crystal, symmetry, theory, remark, net magnetic moment [μB per formula unit]
triclinic silver telluride, P1, r2SCAN+rVV10, -, 0.00
orthorhombic FeKRb2F5, Ima2, r2SCAN+U, -, 0.00
orthorhombic VTiCsF6, Imma, r2SCAN+U, -, 4.00
TiMnGaC, P-6m2, WC, another spin order may be lower, 0.95
monoclinic VMnCa2O4, P2/m, r2SCAN+U, -, 0.00
tetragonal Co2BaGe2, I4/mmm, r2SCAN, -, 0.00
tetragonal Mo9Ge, P4/n, r2SCAN, -, 0.00
perovskite calcium metaplumbate, -, r2SCAN, -, 0.00
LiLa2OsO6, R-3, r2SCAN, -, 0.00
L21 FeCo2Si, -, optB88-vdW, -, 4.98
spinel cadmium thioaluminate, -, r2SCAN+rVV10, -, 0.00
monoclinic Pu2CrRb3Te6, C2/m, r2SCAN+rVV10, -, 0.00
AlFe2O4 spinel, -, AM05, -, 9.01
hexagonal GaAuV, P-62m, PBEsol, not the ground state, 1.60
Fe2NiP, I-4, PBE, -, 4.27
scrutinyite (lead dioxide), -, r2SCAN+rVV10, -, 0.00
trigonal Bi2BaO6, P-31m, r2SCAN+rVV10, -, 0.00
monoclinic TiPtYTe5, C2/m, r2SCAN+rVV10, the magnetic order is undecided, 0.00
HfMn6Al6, Imm2, r2SCAN, -, 0.00
monoclinic MgCaS2, P2/m, r2SCANh, -, 0.00
cubic Cs4Si4Te3Se7, P213, r2SCAN+rVV10, -, 0.00
laihunite (Fe3Si2O8), -, r2SCAN, -, 0.00
KFeCr2O8, C2/m, r2SCAN+U, -, 0.00
triclinic Ga7Ag8YTe8S8, P1, HSEsol, -, 0.00
orthorhombic Bi3RhMn, Cmmm, r2SCAN+rVV10, -, 0.00
cubic NiFe, Pm-3m, PBE, -, 3.48
ScTiCoPd5, P4/mmm, r2SCAN, -, 1.4
Ag16Zn8ZrSi7Se32, I-4, r2SCANh, -, 0.00
rhombohedral InBi3S6, R3m, r2SCAN+rVV10, -, 0.00
cubic NaK2P, F-43m, r2SCAN+rVV10, -, 0.00
Lu2SnI2, P-3m1, optB86b-vdW, -, 0.00
orthorhombic VHf3O8, Immm, PBEsol, another spin order may be lower, 1.00